First-principles data

YPd2B2 (space group #15) by DFT-r2SCAN -> total magnetization 0.00 μB per formula unit
NiIr3 (space group #221) by DFT-HSE06 (remark: doubtful) -> magnetic moment 3.22 μB per formula unit